DFT results

With r²SCAN, we obtain for Co4Fe3 (I4/mmm) a unit-cell volume of 158.5 Å³ and a number of atoms in the cell of 14.
Calculations on Al4CdP4Se (I-4) with r²SCAN yield a cell volume V of 438.4 Å³ and a number of formula units Z of 2.
With r²SCAN, we obtain for Sc3LaSi3 (Cmcm) a unit cell volume (Z = 4) of 602.0 Å³.
Calculations on Ba4Ag (Fdd2) with r²SCAN yield a unit-cell volume (Z = 8) of 2342 Å³.
Calculations on NiZr3Si3 (C2/m) with GGA-PBE yield a unit cell volume (Z = 4) of 465.4 Å³ and a volume per atom of 16.62 Å³.
With PBE+D3(BJ), we obtain for PtTiTe4 (C2/m) a cell volume V (Z = 2) of 306.1 Å³ and a volume per atom of 25.51 Å³.
With r²SCAN, we obtain for TiMn2Na3Se6 (C2/m) a unit cell volume (Z = 2) of 519.4 Å³.
Calculations on zinc-blende SiGe with r²SCAN yield a conventional cell volume (8 atoms) of 170.4 Å³.
With HSE, we obtain for Al2CuCo (Cmme) a cell volume V (Z = 4) of 194.1 Å³.
With r2SCAN+SOC, we obtain for NbZrSiC (P6_3mc) a unit-cell volume of 119.4 Å³ and a number of formula units Z of 2.
Calculations on CdCsP3O6 (R3) with GGA-PBEsol yield a volume of the conventional unit cell (hexagonal axes) of 570.7 Å³ and a number of formula units Z of 3.
Calculations on Pu2O5 (C2/c) with r2SCAN+U yield a volume of the unit cell (28 atoms) of 450.5 Å³.